tetragonal K₅Mn₃O₆ [No. 122] / PBE+U (remark: another spin order may be lower) / net moment: 14.0 μB/formula unit
monoclinic CaV₅O₇ [No. 14] / r2SCAN+U / net magnetic moment: 0.00 μB/formula unit
Ni2ZrSi [P63/mmc] / r²SCAN / net magnetic moment: 0.2 μB/formula unit
Ti2In4Sn [P4/mbm] / r²SCAN / M_tot: 0.00 μB per formula unit
monoclinic SrGa₂BiAs [No. 12] / r2SCAN+rVV10 / magnetic moment: 0.00 μB per formula unit
monoclinic BiGaS₃ [No. 14] / r2SCAN+rVV10 / total magnetic moment: 0.00 μB/formula unit
LuTaO4 [P21] / PBE / net moment per formula unit: 0.00 μB
LuAsSe [P4/nmm] / rev-vdW-DF2 / total magnetization per formula unit: 0.00 μ_B
monoclinic molybdenum dioxide / PBEsol / net magnetic moment: 0.00 μB per formula unit
orthorhombic Tb₂Rh₃Sn₅ [No. 36] / r²SCAN (remark: 4f moments left out) / net magnetic moment: 0.00 μB per formula unit
cubic Ni₃In [No. 221] / AM05 / magnetic moment per formula unit: 0.71 μB
cubic perovskite barium metasilicate / r²SCAN / net moment: 0.00 μB/formula unit
wolframite-type scandium tantalate / PBE0 / magnetic moment per formula unit: 0.00 μB
orthorhombic MgGaI₃ [No. 62] / r²SCAN / net magnetic moment: 0.00 μB per formula unit
tetragonal Cr(SO₄)F [No. 82] / r²SCAN / net moment per formula unit: 0.00 μB
hexagonal VMoS₄ [No. 187] / PBE / magnetic moment: 0.73 μB/formula unit